formula & symmetry & method & result \\
\hline
Zn$_{2}$TeS & P$\bar{4}$m2 & r²SCAN & root-mean-square displacement of Zn along one axis at 0 K 0.049 Å; root-mean-square displacement of Te along one axis at 0 K 0.038 Å; root-mean-square displacement of S along one axis at 0 K 0.051 Å \\
MgFeSn$_{2}$O$_{6}$ & P1 & r2SCAN+U & root-mean-square displacement of Mg along one axis at 0 K 0.051 Å; root-mean-square displacement of Fe along one axis at 0 K 0.042 Å; root-mean-square displacement of Sn along one axis at 0 K 0.030 Å; root-mean-square displacement of O along one axis at 0 K 0.053 Å \\
KSb2 & C2/m & r2SCAN+rVV10 & root-mean-square displacement of K along one axis at 0 K 0.070 Å; root-mean-square displacement of Sb along one axis at 0 K 0.044 Å \\
CrMoSiO$_{6}$ & P4$_{2}$nm & r2SCAN+U & root-mean-square displacement of Cr along one axis at 0 K 0.034 Å; root-mean-square displacement of Mo along one axis at 0 K 0.029 Å; root-mean-square displacement of Si along one axis at 0 K 0.039 Å; root-mean-square displacement of O along one axis at 0 K 0.049 Å \\
SrMgGe & Pnma & r²SCAN & root-mean-square displacement of Sr along one axis at 0 K 0.045 Å; root-mean-square displacement of Mg along one axis at 0 K 0.061 Å; root-mean-square displacement of Ge along one axis at 0 K 0.045 Å \\
KCr$_{3}$(SO$_{4}$)$_{2}$(OH)$_{6}$ & R$\bar{3}$m & r2SCAN+U & root-mean-square displacement of K along one axis at 0 K 0.059 Å; root-mean-square displacement of Cr along one axis at 0 K 0.038 Å; root-mean-square displacement of H along one axis at 0 K 0.135 Å; root-mean-square displacement of S along one axis at 0 K 0.041 Å; root-mean-square displacement of O along one axis at 0 K 0.059 Å \\
ZnGeTeO$_{6}$ & P312 & r²SCAN & root-mean-square displacement of Zn along one axis at 0 K 0.045 Å; root-mean-square displacement of Ge along one axis at 0 K 0.034 Å; root-mean-square displacement of Te along one axis at 0 K 0.028 Å; root-mean-square displacement of O along one axis at 0 K 0.051 Å \\
RhSb & Pnma & r²SCAN & root-mean-square displacement of Rh along one axis at 0 K 0.037 Å; root-mean-square displacement of Sb along one axis at 0 K 0.033 Å \\
Nb$_{2}$NiSe$_{2}$S$_{4}$ & C2/m & r2SCAN+rVV10 & root-mean-square displacement of Ni along one axis at 0 K 0.045 Å; root-mean-square displacement of Nb along one axis at 0 K 0.036 Å; root-mean-square displacement of Se along one axis at 0 K 0.040 Å; root-mean-square displacement of S along one axis at 0 K 0.049 Å \\
In$_{4}$Se$_{3}$S$_{2}$ & C2/m & r2SCAN+rVV10 & root-mean-square displacement of In along one axis at 0 K 0.042 Å; root-mean-square displacement of Se along one axis at 0 K 0.045 Å; root-mean-square displacement of S along one axis at 0 K 0.054 Å \\
BaTe2 & I4/mcm & r2SCAN+rVV10 & root-mean-square displacement of Ba along one axis at 0 K 0.042 Å; root-mean-square displacement of Te along one axis at 0 K 0.044 Å \\
La$_{2}$WO$_{6}$ & P2$_{1}$2$_{1}$2$_{1}$ & r²SCAN & root-mean-square displacement of La along one axis at 0 K 0.034 Å; root-mean-square displacement of W along one axis at 0 K 0.028 Å; root-mean-square displacement of O along one axis at 0 K 0.059 Å \\
Mg(NO$_{3}$)$_{2}$·2H$_{2}$O & P2$_{1}$/c & r2SCAN+rVV10 & root-mean-square displacement of Mg along one axis at 0 K 0.056 Å; root-mean-square displacement of N along one axis at 0 K 0.056 Å; root-mean-square displacement of H along one axis at 0 K 0.156 Å; root-mean-square displacement of O along one axis at 0 K 0.070 Å \\
orthorhombic lanthanum lutetium oxide & - & r²SCAN & root-mean-square displacement of La along one axis at 0 K 0.034 Å; root-mean-square displacement of Lu along one axis at 0 K 0.029 Å; root-mean-square displacement of O along one axis at 0 K 0.060 Å \\
La$_{3}$Y$_{2}$Ga$_{3}$O$_{12}$ & Ia$\bar{3}$d & r²SCAN & root-mean-square displacement of La along one axis at 0 K 0.033 Å; root-mean-square displacement of Y along one axis at 0 K 0.035 Å; root-mean-square displacement of Ga along one axis at 0 K 0.037 Å; root-mean-square displacement of O along one axis at 0 K 0.056 Å \\
NaFeGe$_{2}$O$_{6}$ & C2/c & r2SCAN+U & root-mean-square displacement of Na along one axis at 0 K 0.067 Å; root-mean-square displacement of Fe along one axis at 0 K 0.039 Å; root-mean-square displacement of Ge along one axis at 0 K 0.035 Å; root-mean-square displacement of O along one axis at 0 K 0.058 Å \\
Ba2FeNbO6 & Fm-3m & r2SCAN+U & root-mean-square displacement of Ba along one axis at 0 K 0.034 Å; root-mean-square displacement of Fe along one axis at 0 K 0.040 Å; root-mean-square displacement of Nb along one axis at 0 K 0.031 Å; root-mean-square displacement of O along one axis at 0 K 0.058 Å \\
TmPtSb & F-43m & r²SCAN & root-mean-square displacement of Tm along one axis at 0 K 0.031 Å; root-mean-square displacement of Pt along one axis at 0 K 0.032 Å; root-mean-square displacement of Sb along one axis at 0 K 0.033 Å \\
CoRu & Pmma & r²SCAN & root-mean-square displacement of Co along one axis at 0 K 0.039 Å; root-mean-square displacement of Ru along one axis at 0 K 0.032 Å \\
BaNd$_{2}$O$_{4}$ & Pnma & r²SCAN & root-mean-square displacement of Ba along one axis at 0 K 0.037 Å; root-mean-square displacement of Nd along one axis at 0 K 0.032 Å; root-mean-square displacement of O along one axis at 0 K 0.061 Å \\
Ag$_{6}$BiF$_{12}$ & P$\bar{1}$ & r²SCAN & root-mean-square displacement of Ag along one axis at 0 K 0.047 Å; root-mean-square displacement of Bi along one axis at 0 K 0.035 Å; root-mean-square displacement of F along one axis at 0 K 0.077 Å \\
CoIn2O4 & Fd-3m & r2SCAN+U & root-mean-square displacement of Co along one axis at 0 K 0.041 Å; root-mean-square displacement of In along one axis at 0 K 0.033 Å; root-mean-square displacement of O along one axis at 0 K 0.053 Å \\
MgIrTaO$_{6}$ & P4$_{2}$nm & r²SCAN & root-mean-square displacement of Mg along one axis at 0 K 0.049 Å; root-mean-square displacement of Ir along one axis at 0 K 0.025 Å; root-mean-square displacement of Ta along one axis at 0 K 0.028 Å; root-mean-square displacement of O along one axis at 0 K 0.053 Å \\
AgAsS$_{2}$ & R$\bar{3}$ & r²SCAN & root-mean-square displacement of Ag along one axis at 0 K 0.055 Å; root-mean-square displacement of As along one axis at 0 K 0.047 Å; root-mean-square displacement of S along one axis at 0 K 0.057 Å \\